{"compound": "AlYN₂", "space_group": "P6̄m2, #187", "method": "r2SCAN", "conventional cell volume (4 atoms) [Å³]": 55.92}
{"compound": "PbSn₂Ca₃Se₆", "space_group": "C2/m, #12", "method": "rev-vdW-DF2", "conventional cell volume [Å³]": 665.7, "number of formula units Z": 2, "volume per atom [Å³]": 27.74}
{"compound": "Al₂Mg₅Ca₆Si₁₁O₃₆", "space_group": "P1, #1", "method": "r2SCAN", "conventional cell volume (Z = 1) [Å³]": 653.4, "volume per atom [Å³]": 10.89}
{"compound": "Zn₃Pd₅Sr₄", "space_group": "P6̄m2, #187", "method": "r2SCAN", "conventional cell volume [Å³]": 286.3, "number of formula units Z": 1, "volume per atom [Å³]": 23.86}
{"compound": "Hf₄TeSe₇", "space_group": "P3m1, #156", "method": "r2SCAN+rVV10", "conventional cell volume [Å³]": 313.4, "number of formula units Z": 1}
{"compound": "GaAgSiS₄", "space_group": "I4̄, #82", "method": "r2SCAN", "conventional cell volume [Å³]": 310.1, "number of formula units Z": 2}
{"compound": "Nb2TiSnS8", "space_group": "P-1", "method": "HSE06+D3(BJ)", "conventional cell volume [Å³]": 232.2, "number of atoms in the cell": 12}
{"compound": "Y2NiPdSn", "space_group": "Imm2", "method": "r2SCAN", "conventional cell volume [Å³]": 209.4, "number of atoms in the cell": 10}
{"compound": "Zr₂Pb₂N₃F₃", "space_group": "Pmmm, #47", "method": "PBE", "conventional cell volume [Å³]": 154.2, "number of atoms in the cell": 10, "volume per atom [Å³]": 15.42}
{"compound": "Au₂Nb₃Hf₃", "space_group": "R32, #155", "method": "BEEF-vdW", "conventional cell volume (hexagonal axes) [Å³]": 461.5, "number of atoms in the cell": 24}
{"compound": "wurtzite CdSe", "method": "r2SCAN", "conventional cell volume (Z = 2) [Å³]": 115.4}
{"compound": "fcc Sr", "method": "PBEsol", "conventional cell volume (4 atoms) [Å³]": 207.3}
{"compound": "AlP", "space_group": "P6̄m2, #187", "method": "GFN1-xTB (tight binding)", "conventional cell volume (Z = 1) [Å³]": 36.34}
{"compound": "SnGa₅", "space_group": "Cmmm, #65", "method": "r2SCAN", "conventional cell volume (Z = 2) [Å³]": 236.4, "volume per atom [Å³]": 19.70}
{"compound": "ZnMg₂SeTe₂", "space_group": "I4̄m2, #119", "method": "PBEsol", "conventional cell volume [Å³]": 348.7, "number of atoms in the cell": 12}
{"compound": "ZnNaP", "space_group": "P6₃/mmc, #194", "method": "r2SCAN", "conventional cell volume [Å³]": 119.3, "number of formula units Z": 2}